Calculated properties

Crystal	Symmetry	System	Method	Remark	Result
Zn0.4375Cd0.5625Se0.75Te0.25/InP on InP(110)	-	-	HSE06 + spin-orbit coupling	-	barrier height for holes going from the first layer to the second layer -0.001 eV; computed E_g(first layer) 1.419 eV; computed E_g(second layer) 1.384 eV
LaRu₂ contact on Ga₂AsP(001)	-	-	r2SCAN	-	specific interface energy γ_i -1.44 J/m²
La2Au4InAl3	P-4m2	-	r2SCAN	-	electronic DOS at the Fermi energy 0.55 per eV per atom
Li₃MnV(PO₄)₃	P1̄, no. 2	-	r2SCAN+U	-	size of the V NMR quadrupolar coupling C_Q 9.51 MHz; highest NQR transition frequency for V 2.03 MHz
SrBi₂Nb₂O₉	Cmc2₁, no. 36	(110)-oriented surface, O termination above Bi, O and NbO	r2SCAN	-	surface energy per unit area 1.0 J/m²
PbTiO₃	C2/c, no. 15	Al_{Ti} defect, 4e (0, 0.43, 0.25)	r2SCAN with HSE06 band edges	further charges may be stable	(+/-) charge transition level above the VBM 0.60 eV; (+/-) charge transition level below the CBM 3.25 eV
ZrBr₂	R3m, no. 160	-	r2SCAN+rVV10 shifted to the HSE06 gap	-	computed absorption edge offset above E_g 0.79 eV; energy at which direct absorption first reaches 10 per micrometre 1.94 eV; direct absorption coefficient at 589 nm 43 per μm; ideal solar cell efficiency η (thickness L = 0.5 μm, direct absorption) 12.4 %
PbVO₃	P2₁/m, no. 11	-	PBEsol	-	density 6.932 g/cm3; ⟨d_NN⟩ 1.881 Å; cell length a 6.199 Å; lattice parameter b 3.778 Å; cell length c 6.544 Å; angle β between the conventional lattice vectors a and c 106.9 deg
Ti₂CoPd	P4/mmm, no. 123	(102)-oriented surface, Ti₂CoPd termination above Ti₂CoPd	r2SCAN	-	on-site magnetic moment μ of the outermost Co atoms 1.13 Bohr magnetons
FeRh5Pd2	I4/mmm	-	r2SCAN	-	bare conduction-electron plasma energy E_p 5.31 eV; smallest eigenvalue of the unscreened plasma frequency tensor 4.31 eV; ħω of the lowest plasmon 8.69 eV; −Re(ε)/Im(ε) at a wavelength of 633 nm 0.88; solar-weighted absorptance of an optically thick sample 21 %; daylight transmission at 10 nm thickness 12 %
SrCu2SiS4	I-42m	-	r2SCAN+rVV10	-	shear modulus of elasticity 25 GPa; Young modulus 66 GPa
MgCd3S2Se2	R3m	at 3 GPa	r2SCAN	without LO-TO splitting	top zone-centre optical mode 336 cm-1